Computed values

[SevenNet-0 (machine-learned potential)] zinc-blende TaN (space group F-43m): unit cell volume = 108.0 Å³, number of formula units Z = 4
[DFT-r2SCAN] La4Ni13 (space group R-3m): unit cell volume (hexagonal axes) = 791.5 Å³, number of formula units Z = 3
[DFT-r2SCAN] NaOsAlH6 (space group R3): cell volume V (hexagonal axes, 27 atoms) = 213.0 Å³
[DFT-PBEsol] Nd4Ti3O12 (space group R-3): unit-cell volume (hexagonal axes, Z = 3) = 666.9 Å³
[DFT-PBEsol] Ba2Pb4HfO8 (space group I4/mmm): unit cell volume = 555.4 Å³, number of formula units Z = 2
[SG4] Ga2AlSbTe3 (space group Cm): unit-cell volume (14 atoms) = 419.8 Å³
[DFT-r2SCAN] Y8PdAu2 (space group C2/m): cell volume (22 atoms) = 599.7 Å³, volume per atom = 27.26 Å³
[DFT-r2SCAN] Ti9O17 (space group Cmcm): conventional cell volume = 1186 Å³, number of formula units Z = 4
[DFT-r2SCAN] Ta2O3 (space group R-3): cell volume (hexagonal axes, 60 atoms) = 816.6 Å³
[MACE-MPA-0 (machine-learned potential)] manganese(II) aluminate spinel: volume of the conventional unit cell (56 atoms) = 572.1 Å³
[DFT-r2SCAN] orthorhombic MnCoGe: volume of the conventional unit cell = 155.6 Å³, number of formula units Z = 4, volume per atom = 12.97 Å³
[OFR2] Ti4AlC2Te (space group P-6m2): conventional cell volume (8 atoms) = 115.1 Å³, volume per atom = 14.38 Å³
[rVV10] chromous bromide (space group C2/m): cell volume V = 160.8 Å³, number of formula units Z = 2
[DFT-PBE] TaNbCN (space group R3m): conventional cell volume (hexagonal axes, Z = 3) = 133.5 Å³
[PET-OMAD-S (machine-learned potential)] Hg2ZnSeTe2 (space group Imm2): cell volume V (Z = 2) = 363.0 Å³
[DFT-r2SCAN] K3Cu4S8 (space group Imm2): cell volume (Z = 2) = 909.6 Å³